DFT results

Cu₂CdGeS₄ [C2, #5]
functional: HSE06 hybrid DFT
volume of the unit cell: 323.0 Å³
number of formula units Z: 2
volume per atom: 20.19 Å³